Simulation summary

1. CaPt₄Ge₂ (space group P4₂/mnm): r²SCAN heat of formation -0.73 eV/atom
2. Ni3ZnAl2 (space group P4/mmm): r²SCAN heat of formation -0.54 eV/atom
3. In₇AlP₈ (space group Fmm2): PBEsol+D3(BJ) (remark: doubtful: it includes the strain energy of another functional's geometry) heat of formation -0.20 eV/atom
4. FeTiO₃ (space group R-3c), randomly mixed alloy: r2SCAN+U heat of formation -2.54 eV/atom
5. TmCrF₆ (space group Fm-3m): r2SCAN+U heat of formation -3.77 eV/atom
6. Ru₃Ir₂Co₂ (space group R-3m): GGA-PBEsol heat of formation 0.12 eV/atom
7. Cd₂Zn₂Te₃Se (space group C2): HSEsol heat of formation -0.61 eV/atom
8. KLaFe(CN)₆ (space group P-31c): r²SCAN heat of formation -0.33 eV/atom